{"formula": "Au3Al", "sg": "P-6m2", "xc": "LDA", "cell volume V (4 atoms) [Å³]": 65.47, "volume per atom [Å³]": 16.37}